1. Ga4AlN4As [R3m, No. 160]: HSE12s volume of the unit cell (hexagonal axes, Z = 3) 387.9 Å³
2. RbRuO3 [R-3m, No. 166]: r2SCAN meta-GGA volume of the unit cell (hexagonal axes) 457.0 Å³, number of atoms in the cell 30
3. Hg2GaAlCl4 [Cm, No. 8]: PET-OMat-S (machine-learned potential) volume of the unit cell 551.1 Å³, number of atoms in the cell 16, volume per atom 34.44 Å³
4. LiAuH2 [R-3m, No. 166]: PET-OMAD-S (machine-learned potential) volume of the unit cell (hexagonal axes, 12 atoms) 120.5 Å³, volume per atom 10.04 Å³
5. Zn3Al2S6 [R3, No. 146]: DFT (PBEsol) volume of the unit cell (hexagonal axes) 668.2 Å³, number of formula units Z 3
6. CuAg2Al [I4/mmm, No. 139]: optB88-vdW volume of the unit cell 128.1 Å³, number of atoms in the cell 8
7. Lu2Ru3Fe3Si4 [P2/m]: DFT (PBEsol) volume of the unit cell (Z = 1) 172.5 Å³, volume per atom 14.38 Å³
8. K4LiI5 [R-3m, No. 166]: MACE-MPA-0 (machine-learned potential) volume of the unit cell (hexagonal axes, 30 atoms) 1260 Å³, volume per atom 42.01 Å³
9. Ru2TaO6 [Cmmm, No. 65]: r2SCAN meta-GGA volume of the unit cell (36 atoms) 396.4 Å³
10. Pb(HF2)F [P21/m, No. 11]: r²SCAN+rVV10 volume of the unit cell (10 atoms) 139.8 Å³
11. Cd2Zn3S3Se2 [R3m, No. 160]: PET-MAD-S 1.6 (machine-learned potential) volume of the unit cell (hexagonal axes) 690.3 Å³, number of formula units Z 3
12. BaAl2ZrO6 [P4/mmm, No. 123]: SevenNet-0 (machine-learned potential) volume of the unit cell 108.9 Å³, number of formula units Z 1, volume per atom 10.89 Å³
13. Mg3TlN [Pm-3m, No. 221]: OFR2 volume of the unit cell 81.49 Å³, number of atoms in the cell 5
14. Y6TaNbO14 [C2/m]: MACE-MPA-0 (machine-learned potential) volume of the unit cell 597.4 Å³, number of formula units Z 2, volume per atom 13.58 Å³
15. PdIn6 [P4/mmm, No. 123]: r2SCAN meta-GGA volume of the unit cell 171.8 Å³, number of formula units Z 1, volume per atom 24.54 Å³
16. W2C (tungsten semicarbide) [P4/nmm, No. 129]: vdW-DF-cx volume of the unit cell (Z = 2) 72.84 Å³
17. Sc5SnTe5 [C2/m]: MACE-MPA-0 (machine-learned potential) volume of the unit cell 609.8 Å³, number of formula units Z 2
18. half-Heusler ScNiSb [F-43m, No. 216]: DFT (PBEsol) volume of the unit cell (Z = 4) 220.0 Å³
19. W2SO5 [P4mm]: r2SCAN meta-GGA volume of the unit cell (8 atoms) 144.2 Å³
20. ScZn3B [Pm-3m, No. 221]: SCAN volume of the unit cell (5 atoms) 72.24 Å³
21. Pb3Si3N8 [R3]: DFT (PBEsol) volume of the unit cell (hexagonal axes) 537.9 Å³, number of formula units Z 3
22. Ca3Rh4Ge4 [I-43m, No. 217]: DFT-LDA volume of the unit cell 414.3 Å³, number of formula units Z 2
23. CsYZnSe3 [Cmcm, No. 63]: r²SCAN+rVV10 volume of the unit cell 710.9 Å³, number of atoms in the cell 24, volume per atom 29.62 Å³
24. SrPdMg [P-6m2, No. 187]: r²SCAN+SOC volume of the unit cell (3 atoms) 80.98 Å³, volume per atom 26.99 Å³